DFT results

[r2SCAN+rVV10] PtSnO (space group No. 2): conventional cell volume (Z = 12) = 536.4 Å³
[SevenNet-l3i5 (machine-learned potential)] InGaO₃ (space group No. 194): volume of the conventional unit cell (Z = 2) = 119.9 Å³
[PET-OMat-S (machine-learned potential)] Co₃Ir (space group No. 194): unit cell volume (8 atoms) = 94.38 Å³
[r2SCAN] YBa2Ag3O6 (space group P4/mmm): unit cell volume (Z = 1) = 204.5 Å³
[r2SCAN] rock-salt LaSb (space group No. 225): unit-cell volume (Z = 4) = 282.2 Å³
[HSE06] Ca₄ZnO₅ (space group No. 156): unit cell volume (10 atoms) = 136.5 Å³
[PBEsol] CuFeSe₂ (space group No. 111): volume of the unit cell (8 atoms) = 157.4 Å³
[PET-MAD-S 1.6 (machine-learned potential)] RbSrRhF₆ (space group No. 216): unit cell volume (Z = 4) = 526.6 Å³
[MS-B86bl] TiSi₃O₈ (space group No. 47): volume of the unit cell = 104.2 Å³, number of atoms in the cell = 12
[OFR2] TiTa₅ (space group No. 12): unit cell volume = 211.5 Å³, number of atoms in the cell = 12
[GFN1-xTB (tight binding)] SiGe (space group C2/c): unit cell volume = 341.3 Å³, number of formula units Z = 8, volume per atom = 21.33 Å³
[r2SCAN] Ca₃TeSe₂ (space group No. 70): unit cell volume = 2706 Å³, number of formula units Z = 16
[PBE] CsGeF₅ (space group No. 190): unit cell volume (14 atoms) = 302.4 Å³, volume per atom = 21.60 Å³
[BLYP] BaZn₂Bi₂ (space group No. 139): unit cell volume (10 atoms) = 316.5 Å³
[PBEsol] CdZn₃GeO₆ (space group No. 160): volume of the unit cell (hexagonal axes, 33 atoms) = 392.7 Å³
[EAM (force field)] PdAu₅ (space group No. 65): unit cell volume (Z = 2) = 199.1 Å³
[r2SCAN] Pt₅Si₂ (space group No. 139): volume of the unit cell = 443.0 Å³, number of atoms in the cell = 28, volume per atom = 15.82 Å³
[r2SCAN] LaTiGe (space group I4/mmm): cell volume V (12 atoms) = 287.5 Å³
[SevenNet-0 (machine-learned potential)] Sc2InN3 (space group P4/nmm): volume of the unit cell (Z = 2) = 144.1 Å³
[PBE] YGaN₂ (space group No. 156): unit cell volume (4 atoms) = 60.58 Å³
[SevenNet-l3i5 (machine-learned potential)] Ni₆Ge₂P (space group No. 189): conventional cell volume (Z = 1) = 105.7 Å³
[SevenNet-l3i5 (machine-learned potential)] Sr₂TiSnO₆ (space group No. 87): unit cell volume = 259.8 Å³, number of atoms in the cell = 20
[PET-MAD-S 1.6 (machine-learned potential)] AgCuIn2S4 (space group I-4): cell volume V (16 atoms) = 365.6 Å³, volume per atom = 22.85 Å³
[rev-vdW-DF2] Zr₂Se₃Te (space group No. 9): volume of the conventional unit cell = 658.9 Å³, number of formula units Z = 4
[PET-MAD-S 1.6 (machine-learned potential)] Rh (space group Fm-3m): unit cell volume = 55.01 Å³, number of atoms in the cell = 4, volume per atom = 13.75 Å³
[SevenNet-l3i5 (machine-learned potential)] Pd2Te (space group P63/mmc): unit-cell volume = 120.1 Å³, number of formula units Z = 2
[r2SCAN] CdSn₃Se₄ (space group No. 166): unit cell volume (hexagonal axes, Z = 3) = 629.9 Å³
[r2SCAN] Cr₃MnZnB₅ (space group No. 63): cell volume (40 atoms) = 352.0 Å³
[LDA] WMoS₄ (space group No. 164): volume of the unit cell = 202.2 Å³, number of atoms in the cell = 12
[r2SCAN] CrRu₄Al₃ (space group No. 123): cell volume V (8 atoms) = 105.6 Å³, volume per atom = 13.20 Å³
[PET-OMat-S (machine-learned potential)] In₂ScAl₂N₅ (space group No. 160): cell volume (hexagonal axes, 30 atoms) = 406.7 Å³
[r2SCAN] Lu₂CdS₄ thiospinel: unit-cell volume (56 atoms) = 1353 Å³